CoNi$_4$Al$_5$ (P4/mmm) by SevenNet-0 (machine-learned potential) → volume of the conventional unit cell (10 atoms) 119.4 Å³, volume per atom 11.94 Å³
CuAgGa$_2$Se$_4$ (I$\bar{4}$) by TM → volume of the unit cell (16 atoms) 367.0 Å³